With SCAN, we obtain for In2SSe2 (I41md) (at 2 GPa) a median photon energy hν for optical transitions of 5.671 eV.

Calculations on the (100) surface of ScPd2Pb (Fm-3m) (ending in ScPb over 2 Pd and, on the other side, ending in 2 Pd over ScPb) with r2SCAN yield a γ_avg of 1.26 J/m^2 and an isotropic part of the mean tensile surface stress of 1.6 N/m.

Calculations on ZnAuIrNb (#99) with r2SCAN yield an imaginary part of the dielectric constant due to interband transitions at 3 eV of 15 and an imaginary part of the dielectric constant due to interband transitions at 5 eV of 11.

Calculations on HfMgK₂S₄ (#10) with r²SCAN shifted to the HSE06 gap yield a static index of refraction (electronic only) of 2.25, an electronic contribution to the dielectric constant of 5.08, a refractive index n (λ = 589 nm) of 2.41, a Δn (long-wavelength limit) of 0.149, a birefringence at 589 nm of 0.259 and a lowest photon energy with direct absorption coefficient α_dir ≥ 1 μm⁻¹ of 2.40 eV.

Calculations on AgRh₂Ca₈ (#8) with r2SCAN yield an E_form of -0.23 eV/atom.

Calculations on C₈H₈OS₂ (#2) with r²SCAN+rVV10 yield a formation energy relative to the convex hull of 167 meV/atom, a cohesive energy (E_coh) of 4.81 eV/atom and a ρ_calc of 1.60 g/cm3.

Calculations on Li₂Mn₂P₃O₁₂ (#14) with r²SCAN+U yield a computed bandgap of 1.45 eV.

With r2SCAN, we obtain for Al₂SnB₂O₆F₂ (#141) (at 300 K) a phonon frequency below which 50% of the heat is carried of 61 cm^-1 and a phonon frequency below which 90% of the heat is carried of 206 cm^-1.

With r2SCAN, we obtain for Ni₂Sc₃Si₃ (#63) a Sc root mean square displacement (1D RMSD) at 0 K of 0.044 Å, a Ni root mean square displacement (1D RMSD) at 0 K of 0.043 Å and a Si root mean square displacement (1D RMSD) at 0 K of 0.048 Å.

Calculations on Pu₃AgNa₄S₈ (#166) with r2SCAN yield a Pu-site μ_spin magnitude (incl. SOC) of 4.11 Bohr magnetons and a net spin magnetisation including spin-orbit coupling of 12.55 μB per formula unit.

Calculations on KCaI2Br (P1) (+3% biaxial strain in the (001) plane) with GW (G0W0 from r²SCAN) yield a computed bandgap of 6.27 eV.

Calculations on monoclinic Ba₂ZnO₃(010) with a cubic BaSnO₃(110) overlayer, coincidence cell 2 with r²SCAN+rVV10 yield a work of separation of 0.680 J/m^2, a minimum distance across the interface d_min of 2.56 Å and an interface dipole (ID) of 1.93 eV.

Calculations on the (11-20) surface of InSn4 (P6/mmm) with PBEsol yield a surface energy of 0.50 J/m^2.

Calculations on MnSrAs₂ (#129) with r2SCAN yield a position of the reflectivity dip of 490 nm and a reflectance at the dip of 30 %.

Calculations on a 2D sheet of Mn₂SSe₂ (two layers, parallel, Se over Se) with r²SCAN+rVV10 yield a workfunction of 5.68 eV.

Calculations on Ti3Te2Se2 (C2/m) with r2SCAN yield a bulk modulus B of 53 GPa.

Calculations on Ca3Mg2Pd3 (P63/mcm) with r2SCAN yield a product of resistivity and electron mean free path along the least favourable axis of 26.0 ×10⁻¹⁶ Ω m².

With r2SCAN, we obtain for MgCa₂AsSb (#36) (at 6 GPa) (remark: without LO-TO splitting) a maximum zone-center phonon frequency (no LO-TO splitting) of 324 cm^-1.

Calculations on Li on Zn's site in kesterite Cu2ZnSnSe4 (I-4) with HSE06 yield a trap level Et − Ev (0/-) of 0.03 eV and a trap depth Ec − Et (0/-) of 0.96 eV.

Calculations on Te (R-3m) with r²SCAN+rVV10 yield an elastic constant C11 of 58.1 GPa, an elastic constant C12 of 18.1 GPa, an elastic constant C13 of 12.9 GPa, an elastic constant C33 of 30.2 GPa, an elastic constant C44 of 7.8 GPa and an elastic constant C14 of -0.8 GPa.

Calculations on F on O's site next to a vacancy of La in hexagonal La2O3 (P-3m1) with HSE06 (remark: the host may rearrange around F_O–v_La(+1); F_O–v_La can rearrange into a lower defect; the host may rearrange around v_La(0)) yield a binding energy Eb (F(O)⁺ + V(La)⁰ ⇌ (F(O)-V(La))⁺, isolated defects minus complex) of 0.30 eV.

Calculations on Zr2AsTe2 (R-3m) with r²SCAN+rVV10 yield an imaginary part of the dielectric constant due to interband transitions at 3 eV of 15 and an imaginary part of the dielectric constant due to interband transitions at 5 eV of 7.4.

Calculations on FeGaLa₂O₆ (#148) with PBEsol+U (remark: not the ground state) yield a net magnetic moment μ of 0.50 μB/atom.

Calculations on Ga substituting for Co (site 2 of 2) in C14 TaCo2 (P63/mmc) (12.5% Ga) with PBEsol (remark: doubtful: the cells may be in different spin or electronic states, so their differences needn't come from the stated change) yield a spin polarisation of the electronic states near the Fermi level of -5.42 %.

With r2SCAN, we obtain for SnZn₂Ir₄Ti (#123) a total DOS at the Fermi energy calculated with SOC of 0.26 per eV per atom.

With PBEsol, we obtain for Al₃NiCo₂ (#12) (-1.5% biaxial strain in the (001) plane) a density of states N(E) averaged over approximately EF ± 0.2 eV of 0.423 states/eV per atom, a strain energy of 4.567 meV/atom and a direction-averaged in-plane stress σip (positive for tension) of -4.204 GPa.

With r²SCAN+rVV10, we obtain for AgMn₃AsTe₂ (#44) a ρ_calc of 5.86 g/cm3, a decomposition energy (negative if stable) of 101 meV/atom and a cohesive energy (E_coh) of 3.44 eV/atom.

Calculations on SrAgAu2Zn (I-4m2) with r2SCAN yield a principal EFG component Vzz at the Sr site of 3.96 ×10²¹ V/m², an EFG asymmetry (Sr) of 0.00, a magnitude of e²qQ/h at the Sr site of 29.2 MHz, a highest nuclear quadrupole resonance frequency of strontium of 4.87 MHz, a principal EFG component Vzz at the Ag site of 0.44 ×10²¹ V/m² and an EFG asymmetry (Ag) of 0.00.

Calculations on AuLaSe₂ (#58) (-4.5% biaxial strain in the (010) plane) with WC yield a strain energy of 13.87 meV/atom and a direction-averaged in-plane stress σip (positive for tension) of -1.844 GPa.

With r²SCAN with spin–orbit coupling, we obtain for Ba₇H₁₂Br₂ (#174) a SOC-corrected r2SCAN band gap of 3.75 eV.

With r2SCAN, we obtain for Be₂SiO₄ (#62) a κL along the highest-κ direction at 300 K (r2SCAN, BTE) of 82.82 W/m·K.

Calculations on Pd₆MnMg₃ (#11) with r2SCAN yield an E_form of -0.58 eV/atom.